DFT results

r²SCAN gives Zn4V2O9 in P21 an energy spacing of the two uppermost valence bands of 0.00 eV. r²SCAN gives YRhAl5 in P4/mmm an average interband dielectric loss factor ε″ over the 800–2500 nm band of 20.